compound	symmetry	functional	result
Al₄Nb₃Ta₃	Amm2	GGA-PBE	conventional cell volume 343.0 Å³; number of formula units Z 2; volume per atom 17.15 Å³
sulvanite VCu₃S₄	-	PBE0	conventional cell volume (Z = 1) 162.1 Å³
AlV	Cmmm	PET-MAD-S 1.6 (machine-learned potential)	unit-cell volume 56.34 Å³; number of atoms in the cell 4
CdAg₂SiSe₄	Aem2	MACE-MPA-0 (machine-learned potential)	volume of the unit cell 853.0 Å³; number of formula units Z 4